optB88-vdW predicts that roquesite (copper indium sulfide) has a unit cell volume of 348.8 Å³, a number of formula units Z of 4 and a volume per atom of 21.80 Å³. DFT (LDA) gives RuAl2 in I4/mmm a unit cell volume of 80.43 Å³ and a number of atoms in the cell of 6.